When Ba$_2$ZnAl (Imm2, No. 44) is calculated with PBEsol, the average v$_F$ is 3.673 10⁵ m/s. We ran HSE06 on hexagonal close-packed aluminium (+0.8% uniaxial strain along [0001]) and found that its average v$_F$ is 16.50 10⁵ m/s, its total energy per atom referenced to zero strain is 0.427 meV/atom and its stress along the uniaxial loading direction (positive for tension) is 1.143 GPa. We ran HSE06 on ordered PtGe$_{0.5}$Si$_{0.5}$ (Cm, No. 8) (on the lattice of Sn2GeSi) (remark: doubtful) and found that its average v$_F$ is 7.557 10⁵ m/s. When AuSnSb (F-43m) is calculated with OFR2, the average v$_F$ is 6.629 10⁵ m/s. When TaMoW$_2$ (Fm$\bar{3}$m, No. 225) is calculated with r²SCAN (remark: doubtful), the average v$_F$ is 8.277 10⁵ m/s. We ran PBEsol+SOC on WMo (Fd-3m) (remark: doubtful) and found that its average v$_F$ is 4.718 10⁵ m/s.